First-principles data

low-BaSi2O5 was studied in r²SCAN, where its r2SCAN high-frequency relative permittivity equals 2.61.
triclinic Na4IrO5 in P-1, no. 2 was studied in r²SCAN, where its calculated density equals 5.13 g/cm^3, its formation energy ΔE_cp relative to the most competing phases equals -41 meV per atom and its E_coh equals 4.03 eV/atom.
B2 AlPt was studied in revPBE, where its average DOS within approximately ±0.2 eV of the Fermi level equals 0.337 states/eV per atom.
trigonal Na2BaHgSb2 in P3m1, no. 156 was studied in PBEsol, Reuss's bound at 300 K, where its PBEsol Reuss bulk modulus K_R at room temperature equals 29 GPa.
gamma-MoC in P-6m2, no. 187 was studied in PBEsol, where its intrinsic resistivity at 300 K equals 7.7 μΩ·cm. In the lab, MoC (hexagonal) shows a resistivity of 50 μΩ cm.
Within r2SCAN+rVV10, orthorhombic Al(OH)2F·2H2O in Imm2, no. 44 is found to have a magnetic moment of 0.00 Bohr magnetons per atom.
A freestanding sheet of triclinic Re3Se4Cl in P-1, no. 2 (N = 2 layers) was studied in PBE+D3(BJ), where its cleavage energy equals 0.45 J/m^2.
LiBa4O3 in R-3m was studied in r²SCAN, where its magnetic moment equals 0.00 Bohr magnetons per atom.
cubic Tc2FeGe in Fm-3m, no. 225 was studied in PBE, where its magnetic moment equals 0.00 Bohr magnetons per atom.
monoclinic Sr2CaN6 in C2/m, no. 12 was studied in PBE, where its formation energy from the elements equals -0.47 eV/atom.
NaIn3 in Pm-3m was studied in PBE, where its magnetic moment equals 0.00 Bohr magnetons per atom.
Within r²SCAN, tetragonal Re2Al2Si in I4mm, no. 107 (spin-restricted) is found to have a calculated density of 11.00 g/cm^3, an E_coh of 5.66 eV/atom and a D(E_F) of 0.874 per eV per atom.